[r²SCAN+U+rVV10] CuSeO4 in Pnma, No. 62: volume of the unit cell (Z = 4) = 290.2 Å³
[PBE+U] Eu5B4P6 in P4/mbm, No. 127: volume of the unit cell = 597.0 Å³, number of formula units Z = 2